Calculated properties

Q: What does r²SCAN+U give for guyanaite (CrO(OH)) (No. 31) (at a temperature of 600 K)?
A: The cutoff frequency for 50% of the phonon heat transport in 100 nm grains is 167 1/cm and the cutoff frequency for 90% of the phonon heat transport in 100 nm grains is 276 1/cm.

Task: estimate the r²SCAN+rVV10 result for PdBr2 (C2/c) (at 300 K).
Answer: cutoff frequency for 50% of the phonon heat transport in 100 nm grains 71 1/cm and cutoff frequency for 90% of the phonon heat transport in 100 nm grains 114 1/cm

Task: estimate the r2SCAN result for Mg3WO6 (R-3) (at 300 K).
Answer: cutoff frequency for 50% of the phonon heat transport in 100 nm grains 74 1/cm and cutoff frequency for 90% of the phonon heat transport in 100 nm grains 311 1/cm

Q: What does r2SCAN give for CrAsTe (Pca21) (at 600 K)?
A: The cutoff frequency for 50% of the phonon heat transport in 100 nm grains is 64 1/cm and the cutoff frequency for 90% of the phonon heat transport in 100 nm grains is 103 1/cm.

Q: What does r²SCAN+rVV10 give for MgGa2Te2Se2 (No. 1) (at a temperature of 600 K)?
A: The cutoff frequency for 50% of the phonon heat transport in 100 nm grains is 40 1/cm and the cutoff frequency for 90% of the phonon heat transport in 100 nm grains is 84 1/cm.

Task: estimate the r²SCAN+U result for NiAs2O6 (No. 162) (at a temperature of 300 K).
Answer: cutoff frequency for 50% of the phonon heat transport in 100 nm grains 129 1/cm and cutoff frequency for 90% of the phonon heat transport in 100 nm grains 350 1/cm

Q: What does r2SCAN give for Gd2W4O15 (No. 14) (at a temperature of 300 K)?
A: The cutoff frequency for 50% of the phonon heat transport in 100 nm grains is 33 1/cm.

Q: What does r2SCAN give for K2Te2O5 (No. 14) (at a temperature of 300 K)?
A: The cutoff frequency for 50% of the phonon heat transport in 100 nm grains is 38 1/cm and the cutoff frequency for 90% of the phonon heat transport in 100 nm grains is 157 1/cm.

Q: What does r2SCAN give for Ba2HfO4 (No. 139) (at a temperature of 600 K)?
A: The cutoff frequency for 50% of the phonon heat transport in 100 nm grains is 86 1/cm and the cutoff frequency for 90% of the phonon heat transport in 100 nm grains is 349 1/cm.

Q: What does r2SCAN give for BaRhIrO6 (No. 149) (at a temperature of 600 K)?
A: The cutoff frequency for 50% of the phonon heat transport in 100 nm grains is 65 1/cm and the cutoff frequency for 90% of the phonon heat transport in 100 nm grains is 269 1/cm.

Task: estimate the r²SCAN+rVV10 result for La3Cu3Bi4 (No. 220) (at a temperature of 300 K).
Answer: cutoff frequency for 50% of the phonon heat transport in 100 nm grains 48 1/cm and cutoff frequency for 90% of the phonon heat transport in 100 nm grains 104 1/cm

Task: estimate the r2SCAN result for Lu6WO12 (No. 148) (at a temperature of 600 K).
Answer: cutoff frequency for 50% of the phonon heat transport in 100 nm grains 57 1/cm and cutoff frequency for 90% of the phonon heat transport in 100 nm grains 326 1/cm

Q: What does r²SCAN+rVV10 give for Mg5Te4S (No. 119) (at a temperature of 300 K)?
A: The cutoff frequency for 50% of the phonon heat transport in 100 nm grains is 51 1/cm and the cutoff frequency for 90% of the phonon heat transport in 100 nm grains is 107 1/cm.

Task: estimate the r²SCAN+rVV10 result for WOCl4 (No. 79) (at a temperature of 300 K).
Answer: cutoff frequency for 50% of the phonon heat transport in 100 nm grains 56 1/cm and cutoff frequency for 90% of the phonon heat transport in 100 nm grains 384 1/cm

Q: What does r²SCAN+U give for Y3VO5(OH)3 (No. 11) (at a temperature of 300 K)?
A: The cutoff frequency for 50% of the phonon heat transport in 100 nm grains is 71 1/cm.

Task: estimate the r2SCAN result for SrSnGeO5 (No. 15) (at a temperature of 600 K).
Answer: cutoff frequency for 50% of the phonon heat transport in 100 nm grains 88 1/cm and cutoff frequency for 90% of the phonon heat transport in 100 nm grains 329 1/cm

Task: estimate the r²SCAN+rVV10 result for BiTeCl (P63mc) (at 600 K).
Answer: cutoff frequency for 50% of the phonon heat transport in 100 nm grains 34 1/cm and cutoff frequency for 90% of the phonon heat transport in 100 nm grains 70 1/cm

Q: What does r²SCAN+rVV10 give for Ba2YS3 (No. 12) (at a temperature of 600 K)?
A: The cutoff frequency for 50% of the phonon heat transport in 100 nm grains is 55 1/cm and the cutoff frequency for 90% of the phonon heat transport in 100 nm grains is 91 1/cm.

Task: estimate the r2SCAN result for BaTb2O4 (No. 62) (at a temperature of 600 K).
Answer: cutoff frequency for 50% of the phonon heat transport in 100 nm grains 67 1/cm and cutoff frequency for 90% of the phonon heat transport in 100 nm grains 144 1/cm

Task: estimate the r²SCAN+U result for BaCrAsO6 (P312) (at 600 K).
Answer: cutoff frequency for 50% of the phonon heat transport in 100 nm grains 67 1/cm and cutoff frequency for 90% of the phonon heat transport in 100 nm grains 326 1/cm

Q: What does r2SCAN give for pyrite-type PdN2 (at a temperature of 300 K)?
A: The cutoff frequency for 50% of the phonon heat transport in 100 nm grains is 99 1/cm and the cutoff frequency for 90% of the phonon heat transport in 100 nm grains is 146 1/cm.

Task: estimate the r²SCAN+U result for AlMoO4 (Cmmm) (at 600 K).
Answer: cutoff frequency for 50% of the phonon heat transport in 100 nm grains 157 1/cm and cutoff frequency for 90% of the phonon heat transport in 100 nm grains 384 1/cm

Q: What does r²SCAN+rVV10 give for Mg2Cd3Se5 (No. 119) (at a temperature of 300 K)?
A: The cutoff frequency for 50% of the phonon heat transport in 100 nm grains is 43 1/cm and the cutoff frequency for 90% of the phonon heat transport in 100 nm grains is 105 1/cm.

Q: What does r²SCAN+U give for ZnMn(CO3)2 (R-3) (at 600 K)?
A: The cutoff frequency for 50% of the phonon heat transport in 100 nm grains is 100 1/cm and the cutoff frequency for 90% of the phonon heat transport in 100 nm grains is 264 1/cm.

Q: What does r2SCAN give for Al5As2PSe3 (No. 25) (at a temperature of 600 K)?
A: The cutoff frequency for 50% of the phonon heat transport in 100 nm grains is 78 1/cm and the cutoff frequency for 90% of the phonon heat transport in 100 nm grains is 151 1/cm.

Q: What does r2SCAN give for stannite-type Cu2ZnSiSe4 (at a temperature of 300 K)?
A: The cutoff frequency for 50% of the phonon heat transport in 100 nm grains is 48 1/cm and the cutoff frequency for 90% of the phonon heat transport in 100 nm grains is 97 1/cm.

Q: What does r²SCAN+rVV10 give for Ba2GaAsO (No. 11) (at a temperature of 600 K)?
A: The cutoff frequency for 50% of the phonon heat transport in 100 nm grains is 45 1/cm and the cutoff frequency for 90% of the phonon heat transport in 100 nm grains is 116 1/cm.

Task: estimate the r2SCAN result for BaMoO3(SeO3) (No. 14) (at a temperature of 300 K).
Answer: cutoff frequency for 50% of the phonon heat transport in 100 nm grains 45 1/cm and cutoff frequency for 90% of the phonon heat transport in 100 nm grains 347 1/cm

Q: What does r2SCAN give for Pb8Zn(BO3)6 (No. 148) (at a temperature of 300 K)?
A: The cutoff frequency for 90% of the phonon heat transport in 100 nm grains is 205 1/cm.

Q: What does r2SCAN give for Cu2InBS4 (No. 82) (at a temperature of 300 K)?
A: The cutoff frequency for 50% of the phonon heat transport in 100 nm grains is 54 1/cm and the cutoff frequency for 90% of the phonon heat transport in 100 nm grains is 79 1/cm.

Task: estimate the r²SCAN+rVV10 result for hexagonal ZnIn2S4 (No. 164) (at a temperature of 300 K).
Answer: cutoff frequency for 50% of the phonon heat transport in 100 nm grains 58 1/cm and cutoff frequency for 90% of the phonon heat transport in 100 nm grains 94 1/cm

Task: estimate the r2SCAN result for MnSc2ZrS6 (R3) (at 600 K).
Answer: cutoff frequency for 50% of the phonon heat transport in 100 nm grains 60 1/cm and cutoff frequency for 90% of the phonon heat transport in 100 nm grains 166 1/cm